formula; space group; case; method; remark; result
HfFeC; P-62m; -; r²SCAN; -; "shear modulus 149 GPa; Young's modulus 366 GPa; Poisson ratio 0.23; density 12.2 g/cm³; hydrostatic bulk modulus 225 GPa; universal anisotropy index 0.10"
C₁₂H₁₀BiI₃N₂; No. 2; -; r2SCAN+rVV10; -; "mean Bader basin volume (N) 14.7 Å³; mean Bader basin volume (H) 6.3 Å³; mean Bader basin volume (C) 10.9 Å³; mean Bader basin volume (Bi) 23.5 Å³; mean Bader basin volume (I) 50.9 Å³"
Co₃(P₂O₇)₂; No. 14; -; r2SCAN+U; -; "shear modulus 51 GPa; Young's modulus 122 GPa"
Ba₂RhZn₄; No. 139; -; r²SCAN; -; "interband ε2 (0.5 eV) 31; interband ε2 (0.75 eV) 14; interband ε2 (1 eV) 13; interband ε2 (1.25 eV) 16; interband ε2 (1.5 eV) 14; interband ε2 (2 eV) 6.9"
Sr₄CrTaO₈; No. 65; -; r2SCAN+U; -; magnetic moment 0.00 μB per atom
I4/mmm In(101) on F-43m AlSb(111)B; -; -; r2SCAN+rVV10 with HSE06 band edges; this method failed a lab check: a barrier's change between two metals on one substrate; "electron barrier 1.12 eV; hole barrier 0.43 eV"
Pd₂Au₈Ag; No. 12; (110) face, film thickness 7.8 Å; rev-vdW-DF2; -; density of states within about 0.2 eV of the Fermi level 0.309 states/eV per atom
ordered K₁.₅Li₀.₅SeO₄; No. 164; -; r²SCAN; -; "mean Bader basin volume (K) 18.3 Å³; mean Bader basin volume (Li) 3.6 Å³; mean Bader basin volume (Se) 8.1 Å³; mean Bader basin volume (O) 16.8 Å³"
Sc₂Cu; No. 63; -; r²SCAN; -; mean Bader charge (Cu) -1.85 e
TiSiS; No. 129; -; r²SCAN; -; "states at the Fermi level per eV per atom of its element (Ti 3d) 0.52; states at the Fermi level per eV per atom of its element (Si 3p) 0.056; states at the Fermi level per eV per atom of its element (S 3p) 0.043"
CoPt₃; No. 166; -; r2SCAN + spin-orbit coupling; -; orbital moments (spins along c, Co) 0.099 μB
Rb₂MgSiS₄; No. 70; -; r2SCAN+rVV10; -; "hole mass (along b) 1.2 m_e; hole mass (along a) 1.3 m_e; hole mass (along c) 10 m_e"